First-principles data

tetragonal CaZr2Pd9 [#123] / r²SCAN / average QTAIM atomic volume of Ca 11.4 Å3 / average QTAIM atomic volume of Zr 12.4 Å3 / average QTAIM atomic volume of Pd 17.8 Å3
hexagonal La2Ni2SbAs(0001) slab [#187], top layer NiSb, then La / r²SCAN / work function 5.10 eV
trigonal Ba3Fe2TiO9 [#164] / r2SCAN+U / valence-band hole effective mass within the ab plane 2.1 m₀ / c-axis hole effective mass 13 m₀
cubic RbCaIrH6 [#216], 193Ir nuclear gamma resonance (NGR) spectrum / r²SCAN / Ir isomer shift relative to Ir metal 0.36 mm/s / Ir quadrupole splitting 0.00 mm/s
Sn4CdTe5 [I4/m] / r²SCAN / calculated band gap E_g 0.00 eV
orthorhombic Sr2PdAuAl4 [#38] / r²SCAN / atomic volume 22.8 Å3/atom
Bi2FeTiO6 [P1] / r2SCAN+U / mean local plus induced spin moment per Fe atom 4 Bohr magnetons
HfV2O6 [Cm] / r2SCAN+U / V_zz(Hf) 30.2 ×10²¹ V/m² / EFG asymmetry parameter η at the Hf site 0.26 / Hf quadrupolar coupling magnitude 2460 MHz / position of the highest-frequency peak in the hafnium NQR spectrum 523 MHz